DFT results

When Ba$_6$AgGa$_2$ (No. 71) is calculated with r²SCAN, the mean Bader charge (Ba) is 0.85 e, the mean Bader charge (Ag) is -1.62 e and the mean Bader charge (Ga) is -1.59 e. When Tl2CaIrO6 (P21/c) is calculated with r²SCAN, the mean Bader charge (Tl) is 1.37 e, the mean Bader charge (Ca) is 1.60 e, the mean Bader charge (Ir) is 2.03 e and the mean Bader charge (O) is -1.06 e. When SrNiSn$_3$ (No. 107) is calculated with r²SCAN, the mean Bader charge (Sr) is 1.38 e, the mean Bader charge (Ni) is -0.57 e and the mean Bader charge (Sn) is -0.27 e. We ran r²SCAN on Ni$_{12}$InSn$_3$ (No. 123) and found that its mean Bader charge (Ni) is -0.19 e, its mean Bader charge (In) is 0.54 e and its mean Bader charge (Sn) is 0.57 e. When La$_2$NiAgZn (No. 11) is calculated with r²SCAN, the mean Bader charge (La) is 1.24 e, the mean Bader charge (Ni) is -1.02 e, the mean Bader charge (Ag) is -1.12 e and the mean Bader charge (Zn) is -0.33 e. We ran r²SCAN on TiNi3Al2 (P-3m1) and found that its mean Bader charge (Ti) is 1.41 e, its mean Bader charge (Ni) is -1.61 e and its mean Bader charge (Al) is 1.70 e. When RbCeCu2F8 (I422) is calculated with r²SCAN+U, the mean Bader charge (Rb) is 0.91 e, the mean Bader charge (Ce) is 2.46 e, the mean Bader charge (Cu) is 1.34 e and the mean Bader charge (F) is -0.76 e. When SrAu$_5$Ga$_2$ (No. 71) is calculated with r²SCAN, the mean Bader charge (Sr) is 1.49 e, the mean Bader charge (Au) is -0.53 e and the mean Bader charge (Ga) is 0.59 e.